Calculated properties

DFT-r2SCAN gives Y2IrAg (Fm-3m) a G of 34 GPa and a Young modulus of 93 GPa.

r2SCAN+rVV10 gives LiErS2 (R-3m) a G of 36 GPa and a Young modulus of 89 GPa.

DFT-r2SCAN gives Mg2Cu3Zn (R-3m) a G of 44.4 GPa, a Young modulus of 116 GPa, a Poisson's ratio (μ) of 0.30, a volumetric mass density of 5.84 g/cc, a bulk modulus of 98.0 GPa and a universal elastic anisotropy index of 0.27.

DFT-r2SCAN predicts that CaCu2Sn (P63/mmc) has a G of 31.1 GPa, a Young modulus of 78.5 GPa, a Poisson's ratio (μ) of 0.26, a volumetric mass density of 5.76 g/cc, a bulk modulus of 48.4 GPa and a universal elastic anisotropy index of 1.2.